DFT results

- Th2W2O7 in Fd-3m, transition: Néel: HSE06 fit to orders θCW (HSE06, fit to magnetic configurations) -549 K